Calculated properties

zinc blende SiGe, B dopant on a Ge site complexed with a B dopant on a Ge site, chemically ordered alloy by DFT (r2SCAN) → lowest energy found relative to the nearest-neighbour configuration for defects 5.55 Å apart in charge state -2 -0.21 eV
bixbyite indium(III) oxide [Ia3̄], W dopant on an In site complexed with a Hf dopant on an In site by DFT (r2SCAN) (remark: Hf_In–W_In(+4) may not be converged) → lowest energy found relative to the nearest-neighbour configuration for defects 5.08 Å apart in charge state +4 -0.10 eV, lowest energy found relative to the nearest-neighbour configuration for defects 5.13 Å apart in charge state +4 -0.15 eV